HoOI (P4/nmm) by r²SCAN+D4 → lowest optical vibration at Γ 53 cm⁻¹, highest vibration at Γ, with the longitudinal shift 568 cm⁻¹, least principal static permittivity 5.54
BaP3 (C2/m) by r²SCAN+rVV10 → lowest optical vibration at Γ 68 cm⁻¹, highest vibration at Γ, with the longitudinal shift 450 cm⁻¹
LiBr·H2O (Pmma) by r²SCAN+rVV10 → lowest optical vibration at Γ 70 cm⁻¹, highest vibration at Γ, with the longitudinal shift 3553 cm⁻¹
Sr4Sb2O (I4mm) by r²SCAN+rVV10 → lowest optical vibration at Γ 53 cm⁻¹, highest vibration at Γ, with the longitudinal shift 347 cm⁻¹, mean frequency of the polar vibrations 67 cm⁻¹
reedmergnerite (NaSi3BO8) by r²SCAN+rVV10 → lowest optical vibration at Γ 86 cm⁻¹, highest vibration at Γ, with the longitudinal shift 1257 cm⁻¹
Ga2TeS2 (I4_1md) by r²SCAN+rVV10 → lowest optical vibration at Γ 55 cm⁻¹, highest vibration at Γ, with the longitudinal shift 392 cm⁻¹, mean frequency of the polar vibrations 133 cm⁻¹
Sr3As14 (P2_1/c) by r²SCAN+rVV10 → lowest optical vibration at Γ 31 cm⁻¹, highest vibration at Γ, with the longitudinal shift 270 cm⁻¹
CdBiO2I (Cmcm) by r²SCAN+D4 → lowest optical vibration at Γ -28 cm⁻¹, highest vibration at Γ, with the longitudinal shift 574 cm⁻¹